| formula | space group | case | method | remark | result |
|---|---|---|---|---|---|
| Rb3Ac3NpSe8 | R-3m, #166 | - | r2SCAN+rVV10 shifted to the HSE06 gap | - | long-wavelength refractive index 2.11; ε∞ 4.45; refractive index at 589 nm 2.22; static electronic birefringence 0.139; optical birefringence at 589 nm 0.182; optical absorption edge at 1 μm⁻¹ (direct transitions only) 2.69 eV |
| C15H12N4O2 | P-1, #2 | - | r2SCAN+rVV10 | - | convex hull distance ΔE_hull 304 meV per atom; cohesion energy 5.14 eV atom⁻¹; D_calc 1.54 g/cm^3 |
| Ca2Zn3Al | Cm | (010) surface, 8.9 Å film | HSE | - | computed energy band gap 0.00 eV |
| BaBePH(11-20) surface | P3m1, #156 | film 6.0 angstroms in thickness | r²SCAN | - | specific surface energy 0.61 J m⁻² |
| AuNiIn2 | P3m1, #156 | - | PET-OMat-S (machine-learned potential) | - | elastic stiffness coefficient c11 56.22 GPa; elastic stiffness coefficient c12 49.81 GPa; elastic stiffness coefficient c13 61.79 GPa; elastic stiffness coefficient c33 114.2 GPa; elastic stiffness coefficient c44 0.34 GPa |
| ZrTi2Rh2In3 | Amm2, #38 | - | r²SCAN | - | ρλ along the worst axis 50.6 ×10⁻¹⁶ Ω m² |
| alpha-CuAlCl4 | - | p-type transport | r2SCAN + SOC | The holes are so heavy that they may hop rather than move in bands, which the calculation assumes | Seebeck coefficient at 900 K and a carrier concentration of 1e+18 cm⁻³ 866 uV/K; Seebeck coefficient at 900 K and a carrier concentration of 1e+19 cm⁻³ 668 uV/K; Seebeck coefficient at 900 K and a carrier concentration of 1e+20 cm⁻³ 470 uV/K; Seebeck coefficient at 900 K and a carrier concentration of 1e+21 cm⁻³ 273 uV/K |
| RbNaVI6 | P312, #149 | - | r2SCAN+U+rVV10 | - | cell volume per atom 42.2 Å³/atom |